Calculated properties

PdPtTe2 (Pmmm) by MS-PBEl => volume of the unit cell (Z = 1) 106.5 Å³
Al3PtCa (Fmm2) by r2SCAN+SOC => volume of the unit cell 391.9 Å³, number of formula units Z 4
Ba2InOsO6 (Fm-3m) by r²SCAN => volume of the unit cell (40 atoms) 558.8 Å³
Zn2Ba4N2AsP (Pm) by GGA-PBEsol => volume of the unit cell (10 atoms) 247.0 Å³
Na2CdSiSe4 (I-42m) by GGA-PBEsol => volume of the unit cell (Z = 2) 371.1 Å³
CuPtSr (Imma) by r²SCAN => volume of the unit cell 229.1 Å³, number of atoms in the cell 12
ZnCd3O4 (P-43m) by GGA-PBEsol => volume of the unit cell 119.1 Å³, number of formula units Z 1
LuGaO3 (R-3) by SevenNet-0 (machine-learned potential) => volume of the unit cell (hexagonal axes, 30 atoms) 354.2 Å³, volume per atom 11.81 Å³
Cu2MnSiS4 (Pmn21) by GGA-PBE => volume of the unit cell 298.7 Å³, number of formula units Z 2
Ba3MgZn2Cu6 (C2/m) by DFT-LDA => volume of the unit cell (24 atoms) 507.0 Å³, volume per atom 21.12 Å³
In3BN3P (P3m1) by MACE-MPA-0 (machine-learned potential) => volume of the unit cell (Z = 1) 123.7 Å³
In2CuAu3 (P3m1) by GGA-PBEsol => volume of the unit cell (Z = 1) 108.7 Å³, volume per atom 18.11 Å³
Al4PAs3 (Fmm2) by GGA-PBE => volume of the unit cell (32 atoms) 732.2 Å³
Zn2RhMg (P4/mmm) by r²SCAN => volume of the unit cell (4 atoms) 57.36 Å³
Ga6Ni4Y (P-6m2) by r²SCAN => volume of the unit cell (11 atoms) 159.2 Å³
rock-salt CaTe (Fm-3m) by GGA-PBEsol => volume of the unit cell (Z = 4) 249.0 Å³
Li4CdAs2 (R-3m) by GGA-PBEsol => volume of the unit cell (hexagonal axes, Z = 3) 350.3 Å³
Al3YO6 (C2/c) by MACE-MPA-0+D3(BJ) (machine-learned potential) => volume of the unit cell (Z = 4) 431.2 Å³
BF2 (P42/mnm) by r2SCAN+rVV10 (remark: doubtful: two programs disagree under rev-vdW-DF2) => volume of the unit cell (6 atoms) 66.44 Å³, volume per atom 11.07 Å³
BiNi5Y12 (Immm) by r²SCAN => volume of the unit cell (36 atoms) 909.0 Å³
SrSiTaVO8 (P3) by PET-OMat-S (machine-learned potential) => volume of the unit cell (Z = 1) 174.6 Å³, volume per atom 14.55 Å³
Os2PuGe2 (I4/mmm) by HSE => volume of the unit cell (10 atoms) 180.9 Å³
NbLaSe4 (I4_1/a) by TM => volume of the unit cell 674.6 Å³, number of formula units Z 4, volume per atom 28.11 Å³
Fe5Si (P4/mmm) by MS1 => volume of the unit cell 67.79 Å³, number of atoms in the cell 6, volume per atom 11.30 Å³
Ni3Y2P4 (P-4m2) by DFT-LDA => volume of the unit cell (Z = 1) 130.4 Å³
thallium indium disulfide (I-4m2) by r²SCAN => volume of the unit cell 210.8 Å³, number of atoms in the cell 8
Os3Ru2V (P-62m) by r²SCAN => volume of the unit cell 82.32 Å³, number of atoms in the cell 6, volume per atom 13.72 Å³
Sn2YZn (P4/mmm) by GGA-PBEsol => volume of the unit cell 89.80 Å³, number of atoms in the cell 4, volume per atom 22.45 Å³
CrTi8 (I4/mmm) by GGA-PBEsol => volume of the unit cell 286.7 Å³, number of atoms in the cell 18
MgHgZn2S4 (R3m) by HSE => volume of the unit cell (hexagonal axes) 529.7 Å³, number of formula units Z 3
YSbO3 (R-3) by vdW-DF-cx => volume of the unit cell (hexagonal axes) 533.1 Å³, number of formula units Z 6
PdTeIBr (P-1) by rev-vdW-DF2 => volume of the unit cell (Z = 2) 227.2 Å³